According to HSE, a (10-10) slab of Mg3Nb6O11 (P-3m1) (terminated by a half layer of O over MgO, from the bulk band edges) has a surface EA of 3.1 eV.